| Compound | Space group | Functional | Remark | Result |
|---|---|---|---|---|
| NaV₂F₆ | P2/c | r2SCAN+U | - | volume of the conventional unit cell 234.7 Å³; number of formula units Z 2 |
| Mg₈In₃ | P1̄ | r²SCAN | - | unit-cell volume 500.1 Å³; number of atoms in the cell 22 |
| Ge₂Si | C2/m | SCAN | - | cell volume (Z = 4) 261.9 Å³; volume per atom 21.82 Å³ |
| LiCuIn₂Se₄ | I4̄ | GGA-PBE | - | unit-cell volume (Z = 2) 418.2 Å³; volume per atom 26.14 Å³ |
| TaTi2Nb3Pt2 | C2 | r²SCAN | - | conventional cell volume 268.4 Å³; number of atoms in the cell 16; volume per atom 16.78 Å³ |
| Ti₂Pt₂NiCuAl₂ | P4̄m2 | MACE-MPA-0 (machine-learned potential) | - | unit-cell volume 114.5 Å³; number of formula units Z 1; volume per atom 14.32 Å³ |
| CoNiCu2 | P4mm | EAM (force field) | - | unit cell volume (4 atoms) 45.76 Å³; volume per atom 11.44 Å³ |
| CaCrP4O12 | C2/c | r2SCAN+U | - | volume of the conventional unit cell 954.0 Å³; number of atoms in the cell 72 |
| PtCu₆Al | P6̄m2 | GGA-PBEsol | - | unit cell volume 97.70 Å³; number of formula units Z 1 |
| cubic perovskite sodium metatantalate | - | MACE-MPA-0+D3(BJ) (machine-learned potential) | - | unit-cell volume (Z = 1) 62.30 Å³; volume per atom 12.46 Å³ |
| FeB-type hafnium monosilicide | Pnma | GGA-PBEsol | - | cell volume 134.2 Å³; number of atoms in the cell 8 |
| YNp₂CN₂ | P4/nmm | r²SCAN | - | unit cell volume 183.8 Å³; number of atoms in the cell 12; volume per atom 15.32 Å³ |
| TaNb₅C₄ | C2/m | r²SCAN | - | unit cell volume 260.8 Å³; number of formula units Z 2; volume per atom 13.04 Å³ |
| Magnéli phase V₇O₁₃ | - | r2SCAN+U | - | volume of the conventional unit cell 402.8 Å³; number of formula units Z 2; volume per atom 10.07 Å³ |
| ZrPdPtAu | I-4m2 | r²SCAN | - | unit cell volume 134.4 Å³; number of formula units Z 2 |
| Sr₂Ag₂BiAs | Pmmn | r2SCAN+rVV10 | - | unit cell volume 324.0 Å³; number of formula units Z 2; volume per atom 27.00 Å³ |
| MnFeB | C2/m | r²SCAN | - | unit cell volume (Z = 4) 113.2 Å³ |
| Zn4HgSTe4 | R3m | r²SCAN | - | unit cell volume (hexagonal axes, 30 atoms) 839.6 Å³ |
| ordered AlP₀.₅As₀.₅ | R3̄m | GFN1-xTB (tight binding) | - | cell volume V (hexagonal axes) 404.3 Å³; number of atoms in the cell 24 |
| KInF₃ | R3 | HSE | - | conventional cell volume (hexagonal axes) 598.2 Å³; number of atoms in the cell 30; volume per atom 19.94 Å³ |
| InAl₂GaP₃As | Amm2 | r²SCAN | - | unit cell volume 356.7 Å³; number of atoms in the cell 16 |
| ScMgCo₄ | F4̄3m | r²SCAN | - | cell volume V (Z = 4) 322.8 Å³ |
| ordered InSe₀.₅S₀.₅ | P2/m | PET-MAD-S 1.6 (machine-learned potential) | doubtful: it relaxed to a cell whose proportions differ from the given one's by over 8% | volume of the conventional unit cell 208.8 Å³; number of atoms in the cell 8 |
| HfPt₃ | R3̄m | r²SCAN | - | unit cell volume (hexagonal axes, 36 atoms) 579.2 Å³ |
| KBa₄P₃O | I4/mcm | GGA-PBE | - | volume of the unit cell 1078 Å³; number of atoms in the cell 36 |
| La₆Co₂Pd | P3̄1m | r2SCAN+rVV10 | - | cell volume 287.0 Å³; number of formula units Z 1; volume per atom 31.89 Å³ |
| Cd3F2Br4 | I4/mmm | GGA-PBEsol | - | cell volume V (18 atoms) 535.4 Å³; volume per atom 29.75 Å³ |
| MgZn₃S₂Te₂ | Pm | PET-OMAD-S (machine-learned potential) | - | unit-cell volume 193.8 Å³; number of formula units Z 1 |
| Cs₅Co₂O₆(O₂) | C2/m | r2SCAN+U | - | unit-cell volume 691.8 Å³; number of atoms in the cell 30 |
| Pr₂Fe₂Co₃Cu₂ | R3̄m | GGA-PBE | - | unit cell volume (hexagonal axes) 846.7 Å³; number of formula units Z 6; volume per atom 15.68 Å³ |
| BaNi2Si | R-3m | r2SCAN+rVV10 | - | volume of the conventional unit cell (hexagonal axes, 12 atoms) 232.8 Å³ |
| HfCoNiGa | Imm2 | r²SCAN | doubtful: a missing or small moment may come from starting with too little spin, or none | volume of the unit cell 107.8 Å³; number of atoms in the cell 8 |